Simulation summary

Calculations on p-type carriers in tetragonal ThSiSe in No. 139 with r²SCAN + spin-orbit coupling (remark: The undoped crystal's own electrons and holes change the coefficient by 10 μV/K or more up to 10²⁰ per cm³ at 300 K, up to 10²¹ at 600 K and up to 10²¹ at 900 K, and the second set's often at heavier doping and lower temperature too. Those values hang on the overlap, and on giving electrons and holes the same relaxation time. r2SCAN can close a real gap. HSE06 gives these bands no gap) yield a thermopower at 300 K for a doping level of 1e+21 cm⁻³ of 30 uV/K.
With HSE06 + spin-orbit coupling, we obtain for mobile electrons in triclinic Bi4Sr3BaO12 in No. 1 a thermopower at 300 K for a doping level of 1e+18 cm⁻³ of -366 uV/K, a thermopower at 300 K for a doping level of 1e+19 cm⁻³ of -178 uV/K and a thermopower at 300 K for a doping level of 1e+20 cm⁻³ of -69 uV/K.
Calculations on electrons in SrAg2GeS4 in I222 with r²SCAN + spin-orbit coupling (remark: The undoped crystal's own electrons and holes change the coefficient by 10 μV/K or more up to 10¹⁸ per cm³ at 900 K, and the second set's often at heavier doping and lower temperature too. Those values hang on the gap, and on giving electrons and holes the same relaxation time. r2SCAN usually makes a gap too narrow. HSE06 gives these bands a gap of 1.41 eV) yield a thermopower at 300 K for a doping level of 1e+18 cm⁻³ of -333 uV/K, a thermopower at 300 K for a doping level of 1e+19 cm⁻³ of -154 uV/K and a thermopower at 300 K for a doping level of 1e+20 cm⁻³ of -66 uV/K.
With r²SCAN + spin-orbit coupling, we obtain for electrons in KMgH9C2O10 in P-1 a thermopower at 300 K for a doping level of 1e+18 cm⁻³ of -425 uV/K, a thermopower at 300 K for a doping level of 1e+19 cm⁻³ of -233 uV/K and a thermopower at 300 K for a doping level of 1e+20 cm⁻³ of -79 uV/K.